DFT results

Crystal	Symmetry	Method	Result
Ir1 Mg1 P2	R3m, no. 160	SevenNet-l3i5 (machine-learned potential)	volume of the unit cell (hexagonal axes, Z = 3) 247.9 Å³
Ba2 Bi1 In1 Se5	Cmc2₁, no. 36	r2SCAN+rVV10	volume of the unit cell (36 atoms) 1096 Å³